DFT results

Task: estimate the PBEsol on HSE06 bands + spin-orbit coupling result for dicalcium germanide (Ca2Ge) in #225 ((001)-plane biaxial strain: +0.75%).
Answer: electron mobility averaged over all directions at 300 K 124.1 cm²/(V s), electron mobility (strain-plane average, 300 K) 121.1 cm²/(V s) and μn (300 K, normal to strain plane) 130.1 cm²/(V s)

Task: estimate the PBEsol on HSE06 bands + spin-orbit coupling result for ordered AlP0.5As0.5 in #160 ((0001)-plane biaxial strain: +1.5%).
Answer: electron mobility averaged over all directions at 300 K 432.1 cm²/(V s), electron mobility (strain-plane average, 300 K) 465.4 cm²/(V s) and μn (300 K, normal to strain plane) 365.5 cm²/(V s)

Task: estimate the PBEsol on HSE06 bands + spin-orbit coupling result for Ca2BaAs2 in #164.
Answer: electron mobility averaged over all directions at 300 K 36.89 cm²/(V s), electron mobility (⊥ c, 300 K) 40.92 cm²/(V s) and μn (∥ c, T = 300 K) 28.85 cm²/(V s)

Task: estimate the PBEsol on HSE06 bands + spin-orbit coupling result for ordered Si0.5Ge0.5 in #115 (under uniaxial strain of +2% in the [100] direction) (remark: doubtful).
Answer: electron mobility averaged over all directions at 300 K 944.6 cm²/(V s), μe along the stress axis at 300 K 1616 cm²/(V s), electron mobility μe at 300 K averaged over directions normal to the stress axis 608.9 cm²/(V s), Tr(μh)/3 at T = 300 K 2584 cm²/(V s), μh along the stress axis at 300 K 983.6 cm²/(V s) and μp (⊥ stress, avg., 300 K) 3384 cm²/(V s)